Computed values

Formula	Symmetry	Case	Method	Remark	Result
ScV3O9	C2/c	mobile holes (h⁺)	HSE06 + spin-orbit coupling	The holes are so heavy that they may hop rather than move in bands, which the calculation assumes	thermoelectric power (TEP) at 900 K with doping of 1e+18 per cubic centimetre 840 uV/K; thermoelectric power (TEP) at 900 K with doping of 1e+19 per cubic centimetre 642 uV/K; thermoelectric power (TEP) at 900 K with doping of 1e+20 per cubic centimetre 443 uV/K; thermoelectric power (TEP) at 900 K with doping of 1e+21 per cubic centimetre 244 uV/K
InVO4	I41/amd	conduction electrons	HSE06 + spin-orbit coupling	-	thermoelectric power (TEP) at 900 K with doping of 1e+18 per cubic centimetre -794 uV/K; thermoelectric power (TEP) at 900 K with doping of 1e+19 per cubic centimetre -595 uV/K; thermoelectric power (TEP) at 900 K with doping of 1e+20 per cubic centimetre -397 uV/K; thermoelectric power (TEP) at 900 K with doping of 1e+21 per cubic centimetre -201 uV/K
LiH2C5O4	P-1	mobile holes (h⁺)	r2SCAN + spin-orbit coupling	The holes are so heavy that they may hop rather than move in bands, which the calculation assumes	thermoelectric power (TEP) at 900 K with doping of 1e+18 per cubic centimetre 790 uV/K; thermoelectric power (TEP) at 900 K with doping of 1e+19 per cubic centimetre 592 uV/K; thermoelectric power (TEP) at 900 K with doping of 1e+20 per cubic centimetre 393 uV/K; thermoelectric power (TEP) at 900 K with doping of 1e+21 per cubic centimetre 192 uV/K
OsSbSe	P21/c	conduction electrons	HSE06 + spin-orbit coupling	-	thermoelectric power (TEP) at 900 K with doping of 1e+18 per cubic centimetre -819 uV/K; thermoelectric power (TEP) at 900 K with doping of 1e+19 per cubic centimetre -622 uV/K; thermoelectric power (TEP) at 900 K with doping of 1e+20 per cubic centimetre -424 uV/K; thermoelectric power (TEP) at 900 K with doping of 1e+21 per cubic centimetre -226 uV/K
Pb2TeO5	C2/c	mobile holes (h⁺)	r2SCAN + spin-orbit coupling	-	thermoelectric power (TEP) at 900 K with doping of 1e+18 per cubic centimetre 788 uV/K; thermoelectric power (TEP) at 900 K with doping of 1e+19 per cubic centimetre 590 uV/K; thermoelectric power (TEP) at 900 K with doping of 1e+20 per cubic centimetre 392 uV/K; thermoelectric power (TEP) at 900 K with doping of 1e+21 per cubic centimetre 198 uV/K
Cu2MgSnS4	I-42m	electrons	HSE06 + spin-orbit coupling	-	thermoelectric power (TEP) at 900 K with doping of 1e+18 per cubic centimetre -454 uV/K; thermoelectric power (TEP) at 900 K with doping of 1e+19 per cubic centimetre -263 uV/K; thermoelectric power (TEP) at 900 K with doping of 1e+20 per cubic centimetre -113 uV/K
ordered MgSe0.75S0.25	Pm-3m	mobile holes (h⁺)	r2SCAN + spin-orbit coupling	-	thermoelectric power (TEP) at 900 K with doping of 1e+18 per cubic centimetre 751 uV/K; thermoelectric power (TEP) at 900 K with doping of 1e+19 per cubic centimetre 553 uV/K; thermoelectric power (TEP) at 900 K with doping of 1e+20 per cubic centimetre 357 uV/K; thermoelectric power (TEP) at 900 K with doping of 1e+21 per cubic centimetre 183 uV/K
Hf7ZrO16	I-4m2	electrons	HSE06 + spin-orbit coupling	-	thermoelectric power (TEP) at 900 K with doping of 1e+18 per cubic centimetre -735 uV/K; thermoelectric power (TEP) at 900 K with doping of 1e+19 per cubic centimetre -537 uV/K; thermoelectric power (TEP) at 900 K with doping of 1e+20 per cubic centimetre -340 uV/K; thermoelectric power (TEP) at 900 K with doping of 1e+21 per cubic centimetre -155 uV/K
Ba2Ti7O16	R-3	mobile holes (h⁺)	r2SCAN + spin-orbit coupling	-	thermoelectric power (TEP) at 900 K with doping of 1e+18 per cubic centimetre 841 uV/K; thermoelectric power (TEP) at 900 K with doping of 1e+19 per cubic centimetre 643 uV/K; thermoelectric power (TEP) at 900 K with doping of 1e+20 per cubic centimetre 444 uV/K; thermoelectric power (TEP) at 900 K with doping of 1e+21 per cubic centimetre 246 uV/K
high carnegieite (NaAlSiO4)	-	mobile holes (h⁺)	r2SCAN + spin-orbit coupling	The holes are so heavy that they may hop rather than move in bands, which the calculation assumes	thermoelectric power (TEP) at 900 K with doping of 1e+18 per cubic centimetre 887 uV/K; thermoelectric power (TEP) at 900 K with doping of 1e+19 per cubic centimetre 688 uV/K; thermoelectric power (TEP) at 900 K with doping of 1e+20 per cubic centimetre 490 uV/K; thermoelectric power (TEP) at 900 K with doping of 1e+21 per cubic centimetre 290 uV/K
TaNiP2	Pnma	conduction electrons	r2SCAN + spin-orbit coupling	The undoped crystal's own electrons and holes change the coefficient by 10 μV/K or more up to 10²¹ per cm³ at 300 K, up to 10²¹ at 600 K and up to 10²¹ at 900 K, and the second set's often at heavier doping and lower temperature too. Those values, of which some even have their sign reversed, hang on the overlap, and on giving electrons and holes the same relaxation time. r2SCAN can close a real gap	thermoelectric power (TEP) at 900 K with doping of 1e+20 per cubic centimetre 4 uV/K; thermoelectric power (TEP) at 900 K with doping of 1e+21 per cubic centimetre 1 uV/K
CdMoTeO6	P-421m	conduction electrons	r2SCAN + spin-orbit coupling	-	thermoelectric power (TEP) at 900 K with doping of 1e+18 per cubic centimetre -799 uV/K; thermoelectric power (TEP) at 900 K with doping of 1e+19 per cubic centimetre -600 uV/K; thermoelectric power (TEP) at 900 K with doping of 1e+20 per cubic centimetre -402 uV/K; thermoelectric power (TEP) at 900 K with doping of 1e+21 per cubic centimetre -203 uV/K
Pr2O2S	P-3m1	holes	hybrid DFT (HSE06)	-	thermoelectric power (TEP) at 900 K with doping of 1e+18 per cubic centimetre 739 uV/K; thermoelectric power (TEP) at 900 K with doping of 1e+19 per cubic centimetre 541 uV/K; thermoelectric power (TEP) at 900 K with doping of 1e+20 per cubic centimetre 344 uV/K; thermoelectric power (TEP) at 900 K with doping of 1e+21 per cubic centimetre 154 uV/K
La4PdO7	C2/m	mobile holes (h⁺)	HSE06 + spin-orbit coupling	-	thermoelectric power (TEP) at 900 K with doping of 1e+18 per cubic centimetre 784 uV/K; thermoelectric power (TEP) at 900 K with doping of 1e+19 per cubic centimetre 586 uV/K; thermoelectric power (TEP) at 900 K with doping of 1e+20 per cubic centimetre 388 uV/K; thermoelectric power (TEP) at 900 K with doping of 1e+21 per cubic centimetre 192 uV/K
B8O	Cm	holes	HSE06 + spin-orbit coupling	-	thermoelectric power (TEP) at 900 K with doping of 1e+18 per cubic centimetre 614 uV/K; thermoelectric power (TEP) at 900 K with doping of 1e+19 per cubic centimetre 418 uV/K; thermoelectric power (TEP) at 900 K with doping of 1e+20 per cubic centimetre 243 uV/K; thermoelectric power (TEP) at 900 K with doping of 1e+21 per cubic centimetre 154 uV/K
tetragonal BaZn2As2	-	conduction electrons	r2SCAN + spin-orbit coupling	The undoped crystal's own electrons and holes change the coefficient by 10 μV/K or more up to 10¹⁹ per cm³ at 300 K, up to 10¹⁹ at 600 K and up to 10²⁰ at 900 K, and the second set's often at heavier doping and lower temperature too. Those values hang on the overlap, and on giving electrons and holes the same relaxation time. r2SCAN can close a real gap. HSE06 gives these bands a gap of 0.27 eV	thermoelectric power (TEP) at 900 K with doping of 1e+18 per cubic centimetre -39 uV/K; thermoelectric power (TEP) at 900 K with doping of 1e+19 per cubic centimetre -57 uV/K; thermoelectric power (TEP) at 900 K with doping of 1e+20 per cubic centimetre -111 uV/K
BeSnAsP	Cc	holes	r2SCAN + spin-orbit coupling	The undoped crystal's own electrons and holes change the coefficient by 10 μV/K or more up to 10¹⁸ per cm³ at 900 K, and the second set's often at heavier doping and lower temperature too. Those values hang on the gap, and on giving electrons and holes the same relaxation time. r2SCAN usually makes a gap too narrow. HSE06 gives these bands a gap of 1.34 eV	thermoelectric power (TEP) at 900 K with doping of 1e+18 per cubic centimetre 570 uV/K; thermoelectric power (TEP) at 900 K with doping of 1e+19 per cubic centimetre 411 uV/K; thermoelectric power (TEP) at 900 K with doping of 1e+20 per cubic centimetre 232 uV/K; thermoelectric power (TEP) at 900 K with doping of 1e+21 per cubic centimetre 101 uV/K
Ba3Sc(CO3)F7	Cmcm	electrons	r2SCAN + spin-orbit coupling	The electrons are so heavy that they may hop rather than move in bands, which the calculation assumes	thermoelectric power (TEP) at 900 K with doping of 1e+18 per cubic centimetre -827 uV/K; thermoelectric power (TEP) at 900 K with doping of 1e+19 per cubic centimetre -629 uV/K; thermoelectric power (TEP) at 900 K with doping of 1e+20 per cubic centimetre -430 uV/K; thermoelectric power (TEP) at 900 K with doping of 1e+21 per cubic centimetre -227 uV/K
Be2Si2As3P	C2	conduction electrons	r2SCAN + spin-orbit coupling	-	thermoelectric power (TEP) at 900 K with doping of 1e+18 per cubic centimetre -632 uV/K; thermoelectric power (TEP) at 900 K with doping of 1e+19 per cubic centimetre -439 uV/K; thermoelectric power (TEP) at 900 K with doping of 1e+20 per cubic centimetre -252 uV/K; thermoelectric power (TEP) at 900 K with doping of 1e+21 per cubic centimetre -106 uV/K
CaBiO(CO3)F	Pcca	conduction electrons	r2SCAN + spin-orbit coupling	-	thermoelectric power (TEP) at 900 K with doping of 1e+18 per cubic centimetre -624 uV/K; thermoelectric power (TEP) at 900 K with doping of 1e+19 per cubic centimetre -426 uV/K; thermoelectric power (TEP) at 900 K with doping of 1e+20 per cubic centimetre -234 uV/K; thermoelectric power (TEP) at 900 K with doping of 1e+21 per cubic centimetre -76 uV/K
BaCO3	R3m	holes	HSE06 + spin-orbit coupling	-	thermoelectric power (TEP) at 900 K with doping of 1e+18 per cubic centimetre 789 uV/K; thermoelectric power (TEP) at 900 K with doping of 1e+19 per cubic centimetre 591 uV/K; thermoelectric power (TEP) at 900 K with doping of 1e+20 per cubic centimetre 393 uV/K; thermoelectric power (TEP) at 900 K with doping of 1e+21 per cubic centimetre 203 uV/K
TmNiSb	F-43m	electrons	hybrid DFT (HSE06)	-	thermoelectric power (TEP) at 900 K with doping of 1e+18 per cubic centimetre 42 uV/K; thermoelectric power (TEP) at 900 K with doping of 1e+19 per cubic centimetre -83 uV/K; thermoelectric power (TEP) at 900 K with doping of 1e+20 per cubic centimetre -287 uV/K; thermoelectric power (TEP) at 900 K with doping of 1e+21 per cubic centimetre -124 uV/K
TiP-type HfP	-	mobile holes (h⁺)	r2SCAN + spin-orbit coupling	The undoped crystal's own electrons and holes change the coefficient by 10 μV/K or more up to 10²¹ per cm³ at 300 K, up to 10²¹ at 600 K and up to 10²¹ at 900 K, and the second set's often at heavier doping and lower temperature too. Those values, of which some even have their sign reversed, hang on the overlap, and on giving electrons and holes the same relaxation time. r2SCAN can close a real gap	thermoelectric power (TEP) at 900 K with doping of 1e+18 per cubic centimetre -27 uV/K; thermoelectric power (TEP) at 900 K with doping of 1e+19 per cubic centimetre -27 uV/K; thermoelectric power (TEP) at 900 K with doping of 1e+20 per cubic centimetre -26 uV/K; thermoelectric power (TEP) at 900 K with doping of 1e+21 per cubic centimetre -12 uV/K
InAl3Te4	P63mc	electrons	HSE06 + spin-orbit coupling	-	thermoelectric power (TEP) at 900 K with doping of 1e+18 per cubic centimetre -682 uV/K; thermoelectric power (TEP) at 900 K with doping of 1e+19 per cubic centimetre -487 uV/K; thermoelectric power (TEP) at 900 K with doping of 1e+20 per cubic centimetre -293 uV/K; thermoelectric power (TEP) at 900 K with doping of 1e+21 per cubic centimetre -121 uV/K